Crystal & Space group & Case & Theory & Net magnetic moment [μB/atom] \\
\hline
Au$_{4}$PdEu & R3m, No. 160 & - & r2SCAN & 1.15 \\
zinc-blende cobalt monocarbide & - & - & r²SCAN+rVV10 & 0.00 \\
SnRb$_{2}$P$_{2}$ & Ibam, No. 72 & - & r²SCAN+rVV10 & 0.00 \\
Sc3AgO & Pm-3m & - & r2SCAN & 0.00 \\
Tc$_{3}$Na$_{2}$O$_{7}$ & P-1, No. 2 & - & r2SCAN & 0.00 \\
Al$_{2}$Mn & P4/mmm, No. 123 & - & r2SCAN & 0.00 \\
Be$_{4}$RuMn & F-43m, No. 216 & - & r2SCAN & 0.51 \\
FeK$_{2}$GeTe$_{4}$ & I-42m, No. 121 & uniaxial strain ε = -1% along [001] & r2SCAN & 0.50 \\